First-principles data

Crystal, Space group, Case, Functional, Remark, Result
ordered GeTe0.8Se0.2(1110) surface, I4/mmm, "terminated by GeTe (out of Ge5Te4Se), with Ge2TeSe (out of Ge5Te4Se), Ge4Te3Se (out of Ge5Te4Se) and Ge5Te4Se beneath and, on the other side, terminated by GeTe (out of Ge5Te4Se), with Ge3Te3 (out of Ge5Te4Se), Ge4Te3Se (out of Ge5Te4Se) and Ge5Te4Se beneath", r2SCAN+rVV10, -, average surface energy 0.51 J/m2; azimuthally averaged mean surface stress (tensile > 0) 0.3 N/m
MgGeSbAs, I212121, "m/n superlattice, m = 1, n = 1", HSE06, -, electron band mass 0.09 m_0
TaWCN, P-6m2, -, r2SCAN, -, DOS near E_F (about ±0.4 eV) 0.169 states/eV per atom
Zr2FeIn, -, "(110)-oriented film, ~9 Å thick, indexed on the ordered crystal's axes, outermost In replaced by Al", r2SCAN, -, work function 4.04 eV
Ti2S3, R-3, "(11-23) surface, ending in Ti over 3 S", r2SCAN, -, work function 4.48 eV
AgAu6Zn2, P-62m, -, r2SCAN, -, EFG tensor eigenvalue V_zz for Ag 3.67 ×10²¹ V/m²; η_Q(Ag) 0.00; EFG tensor eigenvalue V_zz for Zn 4.82 ×10²¹ V/m²; η_Q(Zn) 0.00; unsigned quadrupole coupling constant (QCC) of Zn 14.2 MHz; highest nuclear quadrupole resonance frequency of zinc 4.26 MHz
Mn2IrRh2PtAl2, P-4m2, -, HSE06, -, mean atomic volume 13.9 Å^3/atom
C30H28N2O14Zn3, P-1, -, r2SCAN+rVV10, -, ⟨q_Bader⟩(N) -1.33 e; ⟨q_Bader⟩(H) 0.16 e; ⟨q_Bader⟩(Zn) 1.42 e; ⟨q_Bader⟩(C) 0.39 e; ⟨q_Bader⟩(O) -1.26 e
Y9Mg5Pt4, P4/mmm, -, r2SCAN, -, worst-axis resistivity scaling figure of merit ρ_0 × λ 29.4 ×10⁻¹⁶ Ω m²
CaAs2S4, P1, -, r2SCAN and r2SCAN+rVV10, signs depend on the cell's orientation, r51 Pockels coefficient -4.65 pm/V; r53 Pockels coefficient -4.29 pm/V; r12 Pockels coefficient -2.82 pm/V; r32 Pockels coefficient 2.16 pm/V; r21 Pockels coefficient -1.68 pm/V; r42 Pockels coefficient 1.11 pm/V
CoGe2, Fm-3m, -, r2SCAN, -, "relative spread of the superconducting gap over the Fermi surface (r2SCAN, with any SOC correction) 62 %; clean-limit London penetration depth (r2SCAN, with any spin-orbit correction) 43 nm; clean-limit coherence length (r2SCAN, with any SOC correction) 304 nm; r2SCAN λ⟨ω²⟩ with spin-orbit correction where applied 200 meV²; Allen-Dynes logarithmic average frequency ω_ln (r2SCAN, any SOC correction included) 15.6 meV; defect-free depairing current density j_dp 17.7 MA/cm²"
scheelite-type NaErW2O8, I-4, -, r2SCAN, -, electron DOS mass m_de 4.6 m_0; N_C (300 K) 2.5e+20 per cm³; energy separation to the next conduction band 0.46 eV; effective mass of a hole (m*_h) 3.5 m_0; hole DOS effective mass 7.6 m_0; effective DOS N_v (T = 300 K) 5.2e+20 per cm³
Ag2In, Cmcm, -, PBEsol, -, DOS near E_F (about ±0.2 eV) 0.273 states/eV per atom
InSi2P(010) surface, Pmn21, -, r2SCAN, -, surface ionization energy 4.75 eV
Hf2CN, R-3m, -, r2SCAN, -, magnetization M 0.00 μ_B/atom
Ti3Nb2In, P4/mmm, -, r2SCAN, -, magnetization M 0.00 μ_B/atom
rhombohedral LaGaO3, R-3c, at 15 GPa, r2SCAN, without LO-TO splitting, ω_max(Γ) 809 cm⁻¹
Pt2Ag, P-3m1, "(10-10) surface, 11.9 Å film", HSE06, -, work function 5.11 eV
ordered Ge0.5Si0.5F3, Fmmm, -, HSE06, -, calculated energy band gap of an isolated layer 6.01 eV
Li3CeY2Se6, C2/m, -, r2SCAN, -, average QTAIM atomic volume of Li 4.2 Å3; average QTAIM atomic volume of Ce 20.6 Å3; average QTAIM atomic volume of Y 15.1 Å3; average QTAIM atomic volume of Se 37.4 Å3
AgAu6In, Amm2, -, r2SCAN, -, imaginary part of the dielectric constant due to interband transitions at 3 eV 7.7; imaginary part of the dielectric constant due to interband transitions at 5 eV 4.4
ordered ZnTe0.5Se0.5, I-42d, Ni-for-Zn substitution, r2SCAN+rVV10 with HSE06 band edges, -, ZPL energy for hole capture by the -1 charge state 1.42 eV; reorganization energy for hole capture by the q = -1 defect 0.16 eV; average vibrational quantum for hole capture by a center of charge -1 20 meV; lower bound on the HR factor for hole capture at charge -1 8.2; classical barrier height E_b for nonradiative h⁺ capture at q = -1 2.44 eV; PL peak position for radiative hole capture by the -1 charge state 1.26 eV
CoPt(101) [P4/mmm]/palladium(111) [Fm-3m] interface, -, -, r2SCAN+rVV10, -, interfacial work of separation 4.31 J/m2; d_min (film–substrate) 2.63 angstrom; contact potential difference -0.369 eV
Na5AuSb2, R-3m, -, r2SCAN+rVV10, -, mean atomic volume 26.8 Å^3/atom